Simulation summary

With DFT-r2SCAN, we obtain for ordered Ta0.5Nb0.5W7 [Cmmm, no. 65] a NN W–W separation of 2.73 angstrom, a nearest-neighbour Nb–W distance of 2.76 angstrom and a nearest-neighbour Ta–W distance of 2.76 angstrom.
With DFT-r2SCAN, we obtain for Sr2RhPd3Ge4 [P-4m2, no. 115] a nearest-neighbour Pd–Ge distance of 2.51 angstrom, a nearest-neighbour Rh–Ge distance of 2.51 angstrom and a nearest-neighbour Sr–Pd distance of 3.28 angstrom.
With DFT-r2SCAN, we obtain for BaMg2AgAu4 [R-3m, no. 166] a nearest-neighbour Mg–Au distance of 2.74 angstrom, a nearest-neighbour Ag–Au distance of 2.76 angstrom and a nearest-neighbour Ba–Au distance of 3.40 angstrom.
Calculations on ScZn17Al [R3m, no. 160] with DFT-r2SCAN yield a NN Zn–Zn separation of 2.48 angstrom, a nearest-neighbour Zn–Al distance of 2.71 angstrom and a nearest-neighbour Sc–Zn distance of 3.03 angstrom.
With DFT-r2SCAN, we obtain for Ta2Mn3Al [P6_3/mmc, no. 194] a NN Mn–Mn separation of 2.39 angstrom, a nearest-neighbour Mn–Al distance of 2.52 angstrom and a nearest-neighbour Ta–Mn distance of 2.89 angstrom.
Calculations on NaMgCrCl6 [P-31c, no. 163] with r2SCAN+U yield a nearest-neighbour Cr–Cl distance of 2.37 angstrom, a nearest-neighbour Mg–Cl distance of 2.49 angstrom and a nearest-neighbour Na–Cl distance of 2.82 angstrom.
With r2SCAN+U, we obtain for HgNiCoF6 [P-31c, no. 163] a nearest-neighbour Ni–F distance of 2.01 angstrom, a nearest-neighbour Co–F distance of 2.04 angstrom and a nearest-neighbour Hg–F distance of 2.32 angstrom.
Calculations on V2RuIr [Immm, no. 71] with DFT-r2SCAN yield a NN V–V separation of 2.49 angstrom, a nearest-neighbour V–Ir distance of 2.61 angstrom and a nearest-neighbour V–Ru distance of 2.62 angstrom.
With DFT-r2SCAN, we obtain for CoAlSi [F-43m, no. 216] a nearest-neighbour Co–Al distance of 2.36 angstrom and a nearest-neighbour Co–Si distance of 2.36 angstrom.
With r2SCAN+U, we obtain for Fe2(CO3)3 [R3] a nearest-neighbour C–O distance of 1.25 angstrom and a nearest-neighbour Fe–O distance of 1.92 angstrom.
Calculations on InNb2O6 [C2/m, no. 12] with DFT-r2SCAN yield a nearest-neighbour Nb–O distance of 1.85 angstrom and a nearest-neighbour In–O distance of 2.27 angstrom.
Calculations on AuNb2Se6 [C2/m, no. 12] with r2SCAN+rVV10 yield a nearest-neighbour Au–Se distance of 2.51 angstrom and a nearest-neighbour Nb–Se distance of 2.61 angstrom.
With DFT-r2SCAN, we obtain for YBi(BO3)2 [R-3, no. 148] a nearest-neighbour B–O distance of 1.38 angstrom, a nearest-neighbour Y–O distance of 2.27 angstrom and a nearest-neighbour Bi–O distance of 2.39 angstrom.
With DFT-r2SCAN, we obtain for CaAuF6 [P-1, no. 2] a nearest-neighbour Au–F distance of 1.93 angstrom and a nearest-neighbour Ca–F distance of 2.28 angstrom.
Calculations on Gd5C6Cl3 [C2/m, no. 12] with DFT-r2SCAN yield a NN C–C separation of 1.31 angstrom, a nearest-neighbour Gd–C distance of 2.29 angstrom and a nearest-neighbour Gd–Cl distance of 2.77 angstrom.
Calculations on ZrIn [I41/amd] with DFT-r2SCAN yield a nearest-neighbour Zr–In distance of 3.01 angstrom.
Calculations on La6FeCoSn2 [I4mm, no. 107] with DFT-r2SCAN yield a nearest-neighbour La–Fe distance of 2.33 angstrom, a nearest-neighbour La–Co distance of 2.61 angstrom and a nearest-neighbour La–Sn distance of 3.71 angstrom.
Calculations on w-BAs with DFT-r2SCAN yield a nearest-neighbour B–As distance of 2.07 angstrom.
With r2SCAN+rVV10, we obtain for AuPCl4 [P2_1/c, no. 14] a nearest-neighbour P–Cl distance of 2.01 angstrom, a nearest-neighbour Au–P distance of 2.20 angstrom and a nearest-neighbour Au–Cl distance of 2.30 angstrom.
Calculations on Sr2Ca [Cmcm, no. 63] with DFT-r2SCAN yield a nearest-neighbour Sr–Ca distance of 4.09 angstrom.
Calculations on C15H13NO2 [P-1] with r2SCAN+rVV10 yield a nearest-neighbour C–H distance of 1.08 angstrom, a nearest-neighbour O–N distance of 1.23 angstrom and a NN C–C separation of 1.35 angstrom.
With DFT-r2SCAN, we obtain for RbFe2S3 [Cmcm] a nearest-neighbour Fe–S distance of 2.21 angstrom and a nearest-neighbour Rb–S distance of 3.52 angstrom.
With r2SCAN+U, we obtain for Na5MnO4 [Pmn21] a nearest-neighbour Mn–O distance of 1.90 angstrom and a nearest-neighbour Na–O distance of 2.25 angstrom.
Calculations on Lu2Mn12P7 [P-6, no. 174] with DFT-r2SCAN yield a nearest-neighbour Mn–P distance of 2.30 angstrom and a nearest-neighbour Lu–P distance of 2.83 angstrom.